Simulation summary

Crystal, Symmetry, System, Theory, Result
OsSeS, P21/c, -, r2SCAN meta-GGA, computed band gap 0.27 eV
HgBeS2, #33, "N-for-S substitution (N(S)), site 4a at 0.11 0.16 0.6, in the growth that favours it most", r2SCAN with HSE06 band edges, formation energy with Fermi level at valence band top (charge +1) 2.81 eV; formation energy with Fermi level at valence band top (charge -1) 3.98 eV